Task: estimate the DFT-r2SCAN result for La2Ir3CuSb4 [P-4m2].
Answer: EFG Vzz (La) -3.21 ×10²¹ V/m², (Vxx − Vyy)/Vzz at the La site 0.38, La quadrupolar coupling constant CQ (absolute value) 16.0 MHz, max. NQR freq. (La) 3.38 MHz, EFG Vzz (Cu) -0.88 ×10²¹ V/m² and (Vxx − Vyy)/Vzz at the Cu site 0.00

Q: What does DFT-PBEsol give for a N dopant on an O site in double perovskite Ba2CoWO6 (16.7% N doping)?
A: The density of electronic states g(E) within roughly 0.4 eV on either side of the Fermi level is 0.392 states/eV per atom, the spin polarization near EF is -53.08 %, the cell spin magnetic moment is 2.452 μ_B and the maximum local spin moment is 1.919 μ_B.

Q: What does r2SCAN+rVV10 give for the tetragonal MnAl(201)/hexagonal Pr(0001) interface?
A: The interfacial work of separation is 2.32 J/m², the shortest nearest-neighbour distance across the interface is 2.68 angstrom and the contact potential difference Φ(MnAl) − Φ(Pr) is 0.91 eV.

Task: estimate the DFT-r2SCAN result for SrLa2YS4 [P2/m].
Answer: elastic stiffness constant C11 136 GPa, elastic stiffness constant C12 40.0 GPa, elastic stiffness constant C13 59.2 GPa, elastic stiffness constant C22 134 GPa, elastic stiffness constant C23 60.0 GPa and elastic stiffness constant C33 117 GPa

Task: estimate the DFT-r2SCAN result for NbCrPt5 [Immm].
Answer: enthalpy of formation -0.56 eV/atom

Q: What does DFT-r2SCAN give for W3Al [Pm-3n]?
A: The N(EF) with SOC is 0.39 per eV per atom and the cohesive energy including spin-orbit coupling is 6.66 eV/atom.

Task: estimate the DFT-HSE06 result for Ag2NiInF8 [P2/m].
Answer: magnitude of the largest Ni magnetic moment within atomic spheres 1.73 μ_B and magnitude of the largest Ag magnetic moment within atomic spheres 0.33 μ_B

Task: estimate the DD-RSH-CAM result for O vacancy in brookite TiO2 [Pbca] (site 8c at 0.18 0.51 0.35) (remark: further charges may be stable).
Answer: (2+/1+) CTL above the VBM 4.66 eV, (2+/1+) CTL below the CBM 0.02 eV, (1+/0) CTL above the VBM 4.68 eV and donor ionization energy (1+/0) 0.00 eV